zinc-blende GaAs in F-43m by r2SCAN+rVV10 → maximum acousto-optic figure of merit M_2 for longitudinal waves 68.67 10⁻¹⁵ s³/kg, maximum n⁷p²/(ρv) for Brillouin scattering 1691.1 10⁻⁹ m² s/kg, pressure derivative of the average refractive index (dn/dP) -27.99 10⁻³ per GPa, stress-optical constant C_max 21.3 per TPa